First-principles data

HSE06 run on Ge3F8 [P2_1/c, No. 14], v(F), site multiplicity 4, Wyckoff letter e, coordinates 0.33 0.19 0.04 finished: transition level above valence band (+1/-1) = 2.91 eV, transition level below conduction band (+1/-1) = 2.96 eV
r2SCAN run on glassy Hf2Si2N2O5, Al(Hf), averaged over sites (remark: the same calculation in HSE06 failed its lab check in oxides; a learned potential made the glass) finished: transition level above valence band (0/-1) = 0.31 eV
HSE06 run on RbSmMo2O8 [Pbcn], magnesium substitutional on samarium (remark: 4f levels left out) finished: transition level above valence band (+1/0) = 0.75 eV, transition level below conduction band (+1/0) = 4.36 eV, transition level above valence band (0/-1) = 1.16 eV, transition level below conduction band (0/-1) = 3.95 eV
r2SCAN with HSE06 band edges run on NaTa3O8 [Ibam, No. 72], v(Ta), Wyckoff position 8j (0.24, 0.26, 0) (remark: further charges may be stable) finished: transition level above valence band (-1/-5) = 2.33 eV, transition level below conduction band (-1/-5) = 1.90 eV
HSE06 run on HZO [P-1, No. 2], Hf(i) (remark: further charges may be stable) finished: transition level above valence band (+4/+3) = 3.07 eV, transition level below conduction band (+4/+3) = 2.36 eV, transition level above valence band (+3/+2) = 3.70 eV, transition level below conduction band (+3/+2) = 1.73 eV, transition level above valence band (+2/+1) = 4.04 eV, transition level below conduction band (+2/+1) = 1.39 eV
r2SCAN with HSE06 band edges run on Y2MoO3(SeO3)3 [P-1, No. 2], Cl(O), 2i position, fractional coordinates 0.21, 0.17, 0.95 finished: transition level above valence band (+1/0) = 2.54 eV, transition level below conduction band (+1/0) = 1.64 eV
HSE06 run on tetragonal strontium magnesium molybdate, Mo(Mg) (remark: further charges may be stable) finished: transition level above valence band (+4/+3) = 3.12 eV, transition level below conduction band (+4/+3) = 0.43 eV, transition level above valence band (+3/+2) = 3.24 eV, transition level below conduction band (+3/+2) = 0.31 eV, transition level above valence band (+2/+1) = 3.24 eV, transition level below conduction band (+2/+1) = 0.30 eV
r2SCAN with HSE06 band edges run on BaSr2MgSi2O8 [P-3m1], Al on Mg's site (remark: further charges may be stable) finished: transition level above valence band (+1/-1) = 6.52 eV, transition level below conduction band (+1/-1) = 0.14 eV